Computed values

compound	symmetry	system	theory	result
beta-Cu2V2O7	C2/c	neutral O vacancy defect, 8f (0.23, 0.1, 0.86), under oxygen-rich growth conditions	DFT (r2SCAN)	defect formation enthalpy ΔH_f 2.29 eV
Mn2Ge	I4/mmm	-	DFT (r2SCAN)	N(E_F) 0.51 per eV per atom